orthorhombic Ir1 Pt1 Zn6 (Fmmm)
functional: DFT-r2SCAN
absorptive part of the interband relative permittivity at 3 eV: 12
absorptive part of the interband relative permittivity at 5 eV: 9.4

cubic Ir4 Sc11 (Fm$\bar{3}$m)
functional: DFT-r2SCAN
absorptive part of the interband relative permittivity at 3 eV: 16
absorptive part of the interband relative permittivity at 5 eV: 8.7

PtAu2Sn8 (C2/m)
functional: DFT-r2SCAN
absorptive part of the interband relative permittivity at 3 eV: 10
absorptive part of the interband relative permittivity at 5 eV: 3.5

Y2CoNiC (P4/mmm)
functional: DFT-r2SCAN
absorptive part of the interband relative permittivity at 0.5 eV: 41
absorptive part of the interband relative permittivity at 0.75 eV: 35
absorptive part of the interband relative permittivity at 1 eV: 23
absorptive part of the interband relative permittivity at 1.25 eV: 22
absorptive part of the interband relative permittivity at 1.5 eV: 19
absorptive part of the interband relative permittivity at 2 eV: 14

tetragonal Mo1 Ni1 Ti2 (P4/mmm)
functional: DFT-r2SCAN
absorptive part of the interband relative permittivity at 3 eV: 19
absorptive part of the interband relative permittivity at 5 eV: 13

cubic Nb1 O1 Sc3 (Pm$\bar{3}$m)
functional: DFT-r2SCAN
absorptive part of the interband relative permittivity at 3 eV: 11
absorptive part of the interband relative permittivity at 5 eV: 6.1

1T-Nb2CS2 (P-3m1)
functional: r²SCAN+rVV10
absorptive part of the interband relative permittivity at 3 eV: 13
absorptive part of the interband relative permittivity at 5 eV: 12

Hf3V4P4 (Immm)
functional: DFT-r2SCAN
absorptive part of the interband relative permittivity at 0.5 eV: 62
absorptive part of the interband relative permittivity at 0.75 eV: 51
absorptive part of the interband relative permittivity at 1 eV: 40
absorptive part of the interband relative permittivity at 1.25 eV: 37
absorptive part of the interband relative permittivity at 1.5 eV: 30
absorptive part of the interband relative permittivity at 2 eV: 22

orthorhombic Al1 Pd6 Zn5 (Immm)
functional: DFT-r2SCAN
absorptive part of the interband relative permittivity at 3 eV: 8.2
absorptive part of the interband relative permittivity at 5 eV: 6.8

hexagonal Ir4 La1 Zn1 (P$\bar{6}$m2)
functional: DFT-r2SCAN
absorptive part of the interband relative permittivity at 3 eV: 19
absorptive part of the interband relative permittivity at 5 eV: 7.7

hexagonal Ce1 Cu1 Si1 (P6$_{3}$/mmc)
functional: DFT-r2SCAN
absorptive part of the interband relative permittivity at 0.5 eV: 15
absorptive part of the interband relative permittivity at 0.75 eV: 23
absorptive part of the interband relative permittivity at 1 eV: 32
absorptive part of the interband relative permittivity at 1.25 eV: 31
absorptive part of the interband relative permittivity at 1.5 eV: 22
absorptive part of the interband relative permittivity at 2 eV: 16

Ni4Sb3Se5 (R3)
functional: DFT-r2SCAN
absorptive part of the interband relative permittivity at 0.5 eV: 94
absorptive part of the interband relative permittivity at 0.75 eV: 42
absorptive part of the interband relative permittivity at 1 eV: 21
absorptive part of the interband relative permittivity at 1.25 eV: 19
absorptive part of the interband relative permittivity at 1.5 eV: 24
absorptive part of the interband relative permittivity at 2 eV: 23

cubic Hf3 N1 Ta3 (Fd$\bar{3}$m)
functional: DFT-r2SCAN
absorptive part of the interband relative permittivity at 3 eV: 20
absorptive part of the interband relative permittivity at 5 eV: 9.0

tetragonal Au2 Rh1 Y1 (I$\bar{4}$m2)
functional: DFT-r2SCAN
absorptive part of the interband relative permittivity at 0.5 eV: 3.9
absorptive part of the interband relative permittivity at 0.75 eV: 13
absorptive part of the interband relative permittivity at 1 eV: 17
absorptive part of the interband relative permittivity at 1.25 eV: 20
absorptive part of the interband relative permittivity at 1.5 eV: 26
absorptive part of the interband relative permittivity at 2 eV: 26

tetragonal Ca1 Rh4 Sn6 (I$\bar{4}$2m)
functional: DFT-r2SCAN
absorptive part of the interband relative permittivity at 3 eV: 18
absorptive part of the interband relative permittivity at 5 eV: 9.7

ScZrAl (I4mm)
functional: DFT-r2SCAN
absorptive part of the interband relative permittivity at 0.5 eV: 49
absorptive part of the interband relative permittivity at 0.75 eV: 45
absorptive part of the interband relative permittivity at 1 eV: 39
absorptive part of the interband relative permittivity at 1.25 eV: 31
absorptive part of the interband relative permittivity at 1.5 eV: 28
absorptive part of the interband relative permittivity at 2 eV: 19

cubic Ca3 Pt4 Sn4 (I$\bar{4}$3m)
functional: DFT-r2SCAN
absorptive part of the interband relative permittivity at 3 eV: 10
absorptive part of the interband relative permittivity at 5 eV: 5.6

orthorhombic Ga14 In1 Mg1 (Amm2)
functional: DFT-r2SCAN
absorptive part of the interband relative permittivity at 0.5 eV: 284
absorptive part of the interband relative permittivity at 0.75 eV: 147
absorptive part of the interband relative permittivity at 1 eV: 86
absorptive part of the interband relative permittivity at 1.25 eV: 62
absorptive part of the interband relative permittivity at 1.5 eV: 42
absorptive part of the interband relative permittivity at 2 eV: 23

monoclinic La3 Mg1 (C2/m)
functional: DFT-r2SCAN
absorptive part of the interband relative permittivity at 3 eV: 7.1
absorptive part of the interband relative permittivity at 5 eV: 3.3

tetragonal In1 Sb1 Sn2 (I$\bar{4}$2d)
functional: r²SCAN+rVV10
absorptive part of the interband relative permittivity at 3 eV: 17
absorptive part of the interband relative permittivity at 5 eV: 6.9

hexagonal Cu2 Hf1 Zn3 (P6$_{3}$/mmc)
functional: DFT-r2SCAN
absorptive part of the interband relative permittivity at 3 eV: 12
absorptive part of the interband relative permittivity at 5 eV: 9.9

hexagonal Au1 Ge1 Sc1 (P$\bar{6}$m2)
functional: DFT-r2SCAN
absorptive part of the interband relative permittivity at 0.5 eV: 7.0
absorptive part of the interband relative permittivity at 0.75 eV: 11
absorptive part of the interband relative permittivity at 1 eV: 20
absorptive part of the interband relative permittivity at 1.25 eV: 26
absorptive part of the interband relative permittivity at 1.5 eV: 38
absorptive part of the interband relative permittivity at 2 eV: 18

tetragonal Bi5 Mo1 Zr10 (I422)
functional: DFT-r2SCAN
absorptive part of the interband relative permittivity at 0.5 eV: 66
absorptive part of the interband relative permittivity at 0.75 eV: 49
absorptive part of the interband relative permittivity at 1 eV: 38
absorptive part of the interband relative permittivity at 1.25 eV: 28
absorptive part of the interband relative permittivity at 1.5 eV: 23
absorptive part of the interband relative permittivity at 2 eV: 19

LaSc2Ag2Sn2 (R-3m)
functional: DFT-r2SCAN
absorptive part of the interband relative permittivity at 0.5 eV: 17
absorptive part of the interband relative permittivity at 0.75 eV: 13
absorptive part of the interband relative permittivity at 1 eV: 14
absorptive part of the interband relative permittivity at 1.25 eV: 15
absorptive part of the interband relative permittivity at 1.5 eV: 17
absorptive part of the interband relative permittivity at 2 eV: 21

Mg8In (I4/mmm)
functional: DFT-r2SCAN
absorptive part of the interband relative permittivity at 3 eV: 3.0
absorptive part of the interband relative permittivity at 5 eV: 0.60

ScMgZr2 (Pmm2)
functional: DFT-r2SCAN
absorptive part of the interband relative permittivity at 3 eV: 14
absorptive part of the interband relative permittivity at 5 eV: 5.1

LuPa2O6 (Immm)
functional: DFT-r2SCAN
absorptive part of the interband relative permittivity at 0.5 eV: 9.4
absorptive part of the interband relative permittivity at 0.75 eV: 5.5
absorptive part of the interband relative permittivity at 1 eV: 1.7
absorptive part of the interband relative permittivity at 1.25 eV: 0.96
absorptive part of the interband relative permittivity at 1.5 eV: 0.42
absorptive part of the interband relative permittivity at 2 eV: 0.19

HfPd4In3 (I4/mmm)
functional: DFT-r2SCAN
absorptive part of the interband relative permittivity at 0.5 eV: 28
absorptive part of the interband relative permittivity at 0.75 eV: 38
absorptive part of the interband relative permittivity at 1 eV: 32
absorptive part of the interband relative permittivity at 1.25 eV: 25
absorptive part of the interband relative permittivity at 1.5 eV: 25
absorptive part of the interband relative permittivity at 2 eV: 18

tetragonal Ba1 Ir1 Rh1 Si2 (I$\bar{4}$m2)
functional: DFT-r2SCAN
absorptive part of the interband relative permittivity at 3 eV: 9.7
absorptive part of the interband relative permittivity at 5 eV: 5.5

orthorhombic Nb6 Pd1 Ta5 (Immm)
functional: DFT-r2SCAN
absorptive part of the interband relative permittivity at 0.5 eV: 108
absorptive part of the interband relative permittivity at 0.75 eV: 72
absorptive part of the interband relative permittivity at 1 eV: 53
absorptive part of the interband relative permittivity at 1.25 eV: 39
absorptive part of the interband relative permittivity at 1.5 eV: 29
absorptive part of the interband relative permittivity at 2 eV: 23

LiPdGa (P-3m1)
functional: DFT-r2SCAN
absorptive part of the interband relative permittivity at 3 eV: 8.6
absorptive part of the interband relative permittivity at 5 eV: 4.7

Pt9Sn2Bi (P4/mmm)
functional: DFT-r2SCAN
absorptive part of the interband relative permittivity at 3 eV: 21
absorptive part of the interband relative permittivity at 5 eV: 8.6